Formula  Space group  Method  Volume of the unit cell (Z = 2) [Å³]
tetragonal lanthanum bismuth antimonide (La8Bi5Sb)  I-4, tetragonal  r2SCAN+rVV10  950.0